{"formula": "GePdSe4", "sg": "#10", "case": "(100)-plane biaxial strain: +1%", "xc": "r²SCAN+D3(BJ)", "longest Ge–X distance (X = first-shell neighbor) [Å]": 2.566, "strain perpendicular to the (100) plane [%]": -1.350}
{"formula": "Si2SnGe", "sg": "Cc", "case": "+2% uniaxial strain along [001]", "xc": "HSE06", "longest Ge–X distance (X = first-shell neighbor) [Å]": 2.655, "mean strain normal to the load axis [%]": -0.397}
{"formula": "Ag2GeSTe2", "sg": "#36", "case": "pressurized to 3 GPa", "xc": "r2SCAN", "longest Ge–X distance (X = first-shell neighbor) [Å]": 2.517, "volumetric change [%]": -5.659}